crystal; symmetry; method; result
Ga₃AsSb₂; P3m1, No. 156; PET-OMAD-S+D3(BJ) (machine-learned potential); "unit cell volume 307.1 Å³; number of formula units Z 2; volume per atom 25.59 Å³"
Ba8Sr6Ni; R-3; r²SCAN; unit cell volume (hexagonal axes, 45 atoms) 2653 Å³
K₂Au₂TiTe₄; I222, No. 23; r²SCAN+rVV10; "unit cell volume (Z = 2) 570.1 Å³; volume per atom 31.67 Å³"
CsDyCdSe₃; Cmcm, No. 63; GGA-PBEsol; "unit cell volume (Z = 4) 732.2 Å³; volume per atom 30.51 Å³"
Ba₂ZnAl; Imm2, No. 44; GGA-PBEsol; unit cell volume (Z = 2) 245.5 Å³
NbTi₃Si₄; Pmmm, No. 47; GGA-PBEsol; "unit cell volume 115.8 Å³; number of formula units Z 1"
Ti₃Ta₃Ru₄Cu₂; P3̄m1, No. 164; GGA-PBE; "unit cell volume 182.4 Å³; number of atoms in the cell 12"
HfV₂WN₂; P4mm, No. 99; PW91; unit cell volume (Z = 1) 71.54 Å³
In₆N₃As₂Sb; Cm, No. 8; GGA-PBEsol; "unit cell volume (24 atoms) 524.0 Å³; volume per atom 21.84 Å³"
YCoIn₅; P4/mmm, No. 123; r²SCAN; unit cell volume (Z = 1) 153.9 Å³
UFe₄Sn₂; P4₂/mnm, No. 136; PET-OMat-S (machine-learned potential); "unit cell volume 235.6 Å³; number of atoms in the cell 14; volume per atom 16.83 Å³"
Er₂TeSe₂; Immm, No. 71; r²SCAN+rVV10; "unit cell volume 305.7 Å³; number of formula units Z 2"
Li₂MgGeSe₄; Pmn2₁, No. 31; r²SCAN+rVV10; unit cell volume (Z = 2) 382.2 Å³
Pd5AuBi; P4/mmm; GGA-PBEsol; "unit cell volume 120.6 Å³; number of atoms in the cell 7"
GaAlAs₂; Pmn2₁, No. 31; GGA-PBEsol; "unit cell volume 182.5 Å³; number of atoms in the cell 8"
La₂BiO₅; P2₁/c, No. 14; r²SCAN; "unit cell volume (Z = 4) 515.2 Å³; volume per atom 16.10 Å³"
Sr2Pd3MgBi4; P-4m2; SevenNet-0 (machine-learned potential); "unit cell volume 269.8 Å³; number of atoms in the cell 10"
CaPbNb₂O₆; Amm2, No. 38; MACE-MPA-0 (machine-learned potential); "unit cell volume 267.6 Å³; number of formula units Z 2; volume per atom 13.38 Å³"
Be₂PCl; I4̄2d, No. 122; r²SCAN; "unit cell volume (16 atoms) 257.6 Å³; volume per atom 16.10 Å³"
Bi₂O₂(SO₃); P1, No. 1; r²SCANh; "unit cell volume (Z = 1) 115.8 Å³; volume per atom 14.47 Å³"
LiICl₂; P6₃/mmc, No. 194; r²SCANh+SOC; unit cell volume (8 atoms) 217.2 Å³
AgInTe2; I-42d; optB86b-vdW; unit cell volume (16 atoms) 543.7 Å³
NaInSe₂; I4̄2d, No. 122; r²SCAN+rVV10; "unit cell volume 470.2 Å³; number of atoms in the cell 16"
Nd₃Cu₃As₄; I4̄3d, No. 220; r²SCAN+rVV10; "unit cell volume 792.0 Å³; number of atoms in the cell 40"
Cd2Al; P-62m; PET-OMAD-S (machine-learned potential); unit cell volume (Z = 3) 180.9 Å³
MgZnO₂; P4̄m2, No. 115; PET-MAD-S 1.6 (machine-learned potential); "unit cell volume 47.25 Å³; number of atoms in the cell 4; volume per atom 11.81 Å³"
TiFeB₂; P2₁/c, No. 14; PET-OMat-S (machine-learned potential); "unit cell volume 147.7 Å³; number of formula units Z 4; volume per atom 9.232 Å³"
TiNi₄Ga; Cmmm, No. 65; r²SCAN+SOC; "unit cell volume 148.9 Å³; number of formula units Z 2; volume per atom 12.41 Å³"
CdP2; Pna21; r²SCAN+rVV10; "unit cell volume 277.1 Å³; number of formula units Z 4"
Al₆C₃N₂; R3̄m, No. 166; r²SCAN; unit cell volume (hexagonal axes, 33 atoms) 357.1 Å³
Cd₂SeSO₈; Pm, No. 6; SevenNet-0 (machine-learned potential); unit cell volume (12 atoms) 164.9 Å³
CsNaRuCl₆; C2, No. 5; r²SCAN+rVV10; unit cell volume (Z = 2) 574.6 Å³